1. La2CuSiAl6 (space group P4mm): DFT (PBEsol) lowest optical phonon frequency at Γ (imaginary shown as negative) 76.87 cm⁻¹, phonon contribution to the basal-plane electrical resistivity at 300 K 43.46 micro-ohm cm, ρc (phonon-limited, 300 K) 29.29 micro-ohm cm, electron-phonon coupling constant λ 0.480, mean free path of electrons at 300 K 4.772 nm
2. tellurium dioxide (TeO2) (space group I-42d): optB86b-vdW ρ 6.08 g/cm^3, energy above the convex hull of competing phases 58 meV per atom [observed: TeO2 (tetragonal, P41212): density = 6.018 g/cm³ (298 K, X-ray density)]